Computed values

At the r²SCAN+U level, CoCsF$_3$ in C2/m, monoclinic (at 300 K) shows a lattice thermal conductivity of 1.9 W/mK, an isotope-pure lattice thermal conductivity (LTC) of 1.9 W/mK, a phonon thermal conductivity for a grain size of 100 nm of 1.5 W/mK, a phononic thermal diffusivity of 0.83 mm²/s, a volumetric heat capacity at constant volume of 2.25 MJ/(m³ K) and a heat-capacity-weighted anharmonic phonon linewidth as a percentage of frequency of 3.7.
According to r2SCAN, Sc2Ni6Al in P-3m1 has a small-sphere absorption in water over the 400–700 nm range of 16 μm²/μm³ and a small-sphere absorption in water over the 700–1350 nm range of 4.2 μm²/μm³.
At the r²SCAN+rVV10 level, amorphous Si90Ge10 oxide (remark: a learned potential made the glass) shows a c$_v$ (harmonic, 500 K) of 0.911 kJ/(kg K) and a c$_v$ (harmonic, 600 K) of 0.971 kJ/(kg K).
At the HSE06 level, the point defect Si$_{\mathrm{B}}$ in kotoite (B$_2$Mg$_3$O$_6$) shows a charge-state transition level (+1/−1) referenced to the VBM of 5.31 eV and a charge-state transition level (+1/−1) under the CBM of 1.95 eV.
According to r²SCAN+D3(BJ), HfS$_2$Se$_4$W$_2$ in P3m1, trigonal has a formation energy of -0.9 eV/atom.
At the r²SCAN+U shifted to the HSE06 gap level, CrCsF$_6$Ti in C2, monoclinic shows a refractive index extrapolated to infinite wavelength of 1.53, a high-frequency dielectric constant ε$_∞$ of 2.35, an index of refraction at 589 nm of 1.57, a Δn (long-wavelength limit) of 0.041, a double refraction for 589 nm light of 0.064 and an Abbe coefficient of 14.
At the r2SCAN level, C$_2$NU$_4$ in R$\bar{3}$m, rhombohedral shows an electronic DOS at the Fermi energy of 1.11 per eV per atom.
According to r2SCAN, Ag$_4$Y$_3$Zn$_2$ in Amm2, orthorhombic has an Y 4d partial density of states at the Fermi level per eV per Y atom of 1.19, an Ag 4d partial density of states at the Fermi level per eV per Ag atom of 0.048 and a Zn 3d partial density of states at the Fermi level per eV per Zn atom of 0.008.
At the r2SCAN level, GaO$_2$Sr$_3$ in Pmmn, orthorhombic shows a formation energy of -2.1 eV/atom.
At the r²SCAN+U+rVV10 level, Cl$_2$H$_6$N$_2$Ni in C2/m, monoclinic shows a calculated lowest direct bandgap of 3.27 eV.
At the r2SCAN level, AlCd$_2$LiO$_4$ in I$\bar{4}$2m, tetragonal shows a lowest zone-centre optic mode frequency (negative when imaginary) of 113.3 cm⁻¹, a one-third of the trace of the high-frequency dielectric tensor of 3.674 and a static refractive index n(0) averaged over directions of 1.917.
According to r²SCAN+rVV10 shifted to the HSE06 gap, Cl$_6$HgK$_2$Sr in R3, rhombohedral has a refractive index extrapolated to infinite wavelength of 1.70, a high-frequency dielectric constant ε$_∞$ of 2.87, an index of refraction at 589 nm of 1.73, a Δn (long-wavelength limit) of 0.015, a double refraction for 589 nm light of 0.016 and an Abbe coefficient of 31.
According to r²SCAN+U, Mn$_2$O$_{14}$Pr$_3$Sb$_3$ in R$\bar{3}$m, rhombohedral has a net magnetic moment excluding 4f moments of 0.00 μB per formula unit.
At the r2SCAN level, Al$_{22}$Co$_7$O$_{40}$ in C2, monoclinic shows a ρ$_{calc}$ of 4.17 g/cm³, a decomposition energy ΔE$_d$ (compound minus competing phases) of 28 meV per atom and a cohesive energy (E$_{coh}$) of 6.13 eV/atom.
According to HSE06, Ba2LaRuO6 in R-3 (+2% uniaxial strain along [0001], other dimensions held) (remark: not the ground state) has a calculated energy gap of 2.3 eV.
At the r²SCAN+rVV10 level, BiFMgSr in P4/nmm, tetragonal (at 300 K) shows a frequency below which phonons contribute 50% of κ$_L$ in 100 nm grains of 59 cm⁻¹ and a frequency below which phonons contribute 90% of κ$_L$ in 100 nm grains of 218 cm⁻¹.
At the r2SCAN level, μ-Co$_7$Nb$_6$ in R$\bar{3}$m, rhombohedral (at 300 K) (remark: metallic, and in good metals electrons carry most of the heat; the lattice part leaves out scattering by electrons, so may be too high) shows a lattice thermal conductivity of 11 W/mK, an isotope-pure lattice thermal conductivity (LTC) of 11 W/mK, a phonon thermal conductivity for a grain size of 100 nm of 7.2 W/mK, a phononic thermal diffusivity of 3.9 mm²/s, a volumetric heat capacity at constant volume of 2.80 MJ/(m³ K) and a heat-capacity-weighted anharmonic phonon linewidth as a percentage of frequency of 0.50.
At the PBEsol level, B$_4$CrFe$_2$Mg in Pmmm, orthorhombic shows a volume per atom of 9 Å3/atom.
At the r2SCAN level, Na$_4$O$_4$Si in P$\bar{1}$, triclinic (at 600 K) shows a κ$_L$ ∥ a (within one 100 nm grain) of 1.7 W/mK, an intragranular κ$_{lat}$ along the b axis (grain size 100 nm) of 1.6 W/mK and a κ$_L$ along c in a single 100 nm grain of 1.7 W/mK.
According to r2SCAN, Br$_4$Hg$_7$P$_6$ in P2$_1$/c, monoclinic has an electron density-of-states effective mass of 0.81 m_0, an effective density of states in the conduction band at room temperature of 1.8e+19 per cm³, an energy difference between the first and second conduction bands of 0.16 eV, a valence-band hole effective mass of 0.67 m_0, an effective hole mass for density of states calculations of 0.64 m_0 and a valence band effective density of states N$_v$ at room temperature of 1.3e+19 per cm³.
At the r²SCAN+rVV10 level, Np$_2$PaRb$_3$S$_6$ in C2/m, monoclinic shows an absolute value of the spin moment μ$_S$ at the Pa site (SOC included) of 1.00 μ_B and an absolute value of the spin moment μ$_S$ at the Np site (SOC included) of 3.56 μ_B.
At the r2SCAN level, y-O$_7$Si$_2$Y$_2$ (-1% biaxial strain in the (001) plane) shows an elastic strain energy of 2.178 meV per atom and an avg. in-plane stress (+ = tension) of -2.461 GPa.
According to r²SCAN+U, CoSi(BO3)2 in R-3 has a m$_h$ (∥ ab) of 7.5 m_0 and a c-axis hole effective mass of 10 m_0.
According to HSE06, FMnSbSr in P4/nmm, tetragonal has a high-frequency dielectric constant ε$_∞$ of 6.77, an index of refraction of 2.60, a birefringence of 0.587, a below-gap reflectance of 0.198 and an electronic dipole polarizability of 13.9 Å³ per formula unit.